Within SOGGA, TiNbGe (P4/nmm) (remark: doubtful) is found to have a Drude plasma energy ħω_p along the c axis of 2.913 eV and a ρλ along the c-axis of 25.04 10⁻¹⁶ Ω m². Ti₃CuZn₂ (P4mm) was studied in PBEsol, where its Drude plasma energy ħω_p along the c axis equals 3.312 eV, its bulk resistivity × MFP, directional mean equals 10.47 10⁻¹⁶ Ω m², its bulk resistivity × MFP, basal plane equals 8.212 10⁻¹⁶ Ω m², its ρλ along the c-axis equals 23.27 10⁻¹⁶ Ω m², its Poisson's ratio νH in the Hill approximation equals 0.330 and its polycrystalline longitudinal elastic wave velocity vl equals 5.385 km s⁻¹.